With r2SCAN+rVV10, we obtain for Ba2N2Nd (space group R-3m) an interlayer slip barrier per unit area of 0.05 meV/Å^2 and a sliding energy barrier (higher value if there are two interlayer gaps) of 0.05 meV/Å^2.
Calculations on FeTaTe3 (space group P21/m) with r2SCAN+rVV10 yield an interlayer slip barrier per unit area of 4.28 meV/Å^2 and a sliding energy barrier (higher value if there are two interlayer gaps) of 4.28 meV/Å^2.
With rev-vdW-DF2, we obtain for K2S3Y2 (space group R-3m) an interlayer slip barrier per unit area of 0.21 meV/Å^2 and a sliding energy barrier (higher value if there are two interlayer gaps) of 0.21 meV/Å^2.
With vdW-DF3-opt2, we obtain for BiSe2 (space group C2/m) an interlayer slip barrier per unit area of 3.66 meV/Å^2 and a sliding energy barrier (higher value if there are two interlayer gaps) of 3.66 meV/Å^2.
Calculations on CI2Y2 (space group P-3c1) with r2SCAN+rVV10 yield an interlayer slip barrier per unit area of 0.23 meV/Å^2 and a sliding energy barrier (higher value if there are two interlayer gaps) of 0.23 meV/Å^2.
With r2SCAN+rVV10, we obtain for Fe2Ga2S5 (space group P-3m1) an interlayer slip barrier per unit area of 1.45 meV/Å^2.
With r2SCAN+U+rVV10, we obtain for Cl8Mn7O18Sb10 (space group P-1) an interlayer slip barrier per unit area of 8.41 meV/Å^2.
With r2SCAN+D4, we obtain for 3R-TaSe2 (space group R3m) an interlayer slip barrier per unit area of 1.30 meV/Å^2 and a sliding energy barrier (higher value if there are two interlayer gaps) of 1.30 meV/Å^2.
With rev-vdW-DF2, we obtain for Bi2OS2 (space group P4/nmm) an interlayer slip barrier per unit area of 15.99 meV/Å^2 and a sliding energy barrier (higher value if there are two interlayer gaps) of 15.99 meV/Å^2.
With r2SCAN+rVV10, we obtain for Gd2SBr2 (space group R-3m) an interlayer slip barrier per unit area of 1.22 meV/Å^2.
Calculations on Ge3Te4 (space group R-3m) with r2SCAN+D4 yield an interlayer slip barrier per unit area of 1.39 meV/Å^2 and a sliding energy barrier (higher value if there are two interlayer gaps) of 1.39 meV/Å^2.
Calculations on Co2Se2ICl (space group Pmm2) with r2SCAN+rVV10 yield an interlayer slip barrier per unit area of 6.39 meV/Å^2 and a sliding energy barrier (higher value if there are two interlayer gaps) of 6.39 meV/Å^2.